Compound, Symmetry, System, Method, Result
zirconium nickel oxide Zr3NiO, "Cmcm, orthorhombic", "(010) biaxial strain, ε = +1.5%", r2SCAN+rVV10, density of states within about 0.2 eV of the Fermi energy 0.655 states/eV per atom; E_strained − E_unstrained 6.662 meV per atom; mean in-plane stress (negative in compression) 4.341 GPa
In-Sn-Bi compound InSnBi2, "P4/mmm, tetragonal", -, r2SCAN+rVV10, colour parameter L* 91; a* (CIELAB colour) 2; CIELAB b* -2; chroma C* 3